Q: What does r2SCAN+rVV10 give for the Bi2TeO5(100) (Aem2)/ZnSe(110) (F-43m) interface?
A: The W_sep is 0.38 J m-2, the shortest nearest-neighbour distance across the interface is 2.06 angstrom and the potential step due to the interface dipole is -1.00 eV.